MACE-MPA-0+D3(BJ) (machine-learned potential) gives In2SeS (No. 160) a unit cell volume (hexagonal axes) of 344.2 Å³ and a number of formula units Z of 3.
WC predicts that Zr3MgN4 (No. 139) has a unit cell volume of 185.6 Å³, a number of formula units Z of 2 and a volume per atom of 11.60 Å³.
GFN1-xTB (tight binding) predicts that In4NPAs2 (No. 6) has a unit cell volume of 194.8 Å³ and a number of atoms in the cell of 8.
LDA predicts that ordered Zn0.5Cd0.5O (No. 123) has a unit cell volume of 44.62 Å³ and a number of atoms in the cell of 4.
PBEsol+D3 predicts that In4Se3S (No. 156) has a unit cell volume of 219.8 Å³ and a number of formula units Z of 1.
r²SCAN gives Sr2AlSbO6 (P-3m1) a unit cell volume of 365.4 Å³ and a number of atoms in the cell of 30.
SevenNet-0 (machine-learned potential) gives Cu2NiCo2 (No. 71) a unit cell volume of 112.4 Å³ and a number of atoms in the cell of 10.
r2SCAN+D3(BJ) predicts that chalcopyrite GaAgSe2 has a unit cell volume (Z = 4) of 391.1 Å³ and a volume per atom of 24.44 Å³.
r²SCAN gives SrS2O6 (P21/c) a unit cell volume of 336.6 Å³ and a number of atoms in the cell of 18.
HSE06 gives PtK2As2 (No. 63) a unit cell volume of 575.2 Å³ and a number of atoms in the cell of 20.
PET-MAD-S 1.6+D3(BJ) (machine-learned potential) gives ZnHgSSe (No. 160) a unit cell volume (hexagonal axes) of 286.5 Å³ and a number of formula units Z of 3.
PBE+U gives Mn2GdBaO5 (No. 123) a unit cell volume of 124.8 Å³ and a number of atoms in the cell of 9.
PBE predicts that L12 TiCo3 (Pm-3m) has a unit cell volume (4 atoms) of 46.76 Å³.
OFR2 predicts that RuSc6Te2 (No. 189) has a unit cell volume (Z = 1) of 194.7 Å³ and a volume per atom of 21.63 Å³.
WC gives Ba2MgB2O6 (R-3m) a unit cell volume (hexagonal axes) of 406.2 Å³, a number of atoms in the cell of 33 and a volume per atom of 12.31 Å³.
PET-MAD-S 1.6 (machine-learned potential) predicts that CdZnCa4 (No. 129) has a unit cell volume of 380.3 Å³ and a number of formula units Z of 2.
CHGNet 0.3.0 (machine-learned potential) predicts that GaAs (P63/mmc) has a unit cell volume (4 atoms) of 81.27 Å³ and a volume per atom of 20.32 Å³.
r2SCAN+rVV10 gives Cs4Si4Te3Se7 (Cc) a unit cell volume of 2619 Å³ and a number of formula units Z of 4.
LDA gives Heusler AlCu2Hf a unit cell volume (Z = 4) of 224.0 Å³.
r2SCAN+rVV10 predicts that TiSn3S7Se (P3m1) has a unit cell volume (12 atoms) of 272.1 Å³.
PBEsol predicts that Ni4O5 (No. 63) has a unit cell volume of 308.9 Å³ and a number of atoms in the cell of 36.
PBEsol predicts that InNbHfC (No. 164) has a unit cell volume of 130.5 Å³ and a number of formula units Z of 2.
HSE06+D3 predicts that GaZn2CuTe4 (No. 121) has a unit cell volume (Z = 2) of 430.2 Å³ and a volume per atom of 26.89 Å³.
r²SCAN predicts that TlB3O5 (No. 15) has a unit cell volume (Z = 8) of 784.1 Å³.
LDA predicts that TiWAlC (P63mc) has a unit cell volume of 102.9 Å³ and a number of atoms in the cell of 8.
r2SCAN+U predicts that Np3NaK4O12 (No. 139) has a unit cell volume (40 atoms) of 627.6 Å³ and a volume per atom of 15.69 Å³.
r²SCAN gives Ba2TiNbO6 (P4/mmm) a unit cell volume of 133.1 Å³ and a number of formula units Z of 1.
PBEsol predicts that HfAl2MgO6 (No. 123) has a unit cell volume (10 atoms) of 94.38 Å³ and a volume per atom of 9.438 Å³.
PBEsol predicts that C40 TiSi2 (No. 180) has a unit cell volume (Z = 3) of 124.3 Å³.
r²SCAN gives TaHfSc2KN5 (No. 160) a unit cell volume (hexagonal axes, 30 atoms) of 372.6 Å³.
r2SCAN+U predicts that AlMnSr2O6 (No. 225) has a unit cell volume (Z = 4) of 439.2 Å³.
r2SCAN+rVV10 predicts that Mo2AuS4Br (No. 26) has a unit cell volume of 337.4 Å³ and a number of formula units Z of 2.